Crystal & Symmetry & Functional & Current spin polarization [%] \\
\hline
Rb$_2$MnNp$_2$Te$_6$ & C2/m, monoclinic & r2SCAN+rVV10 & 100 \\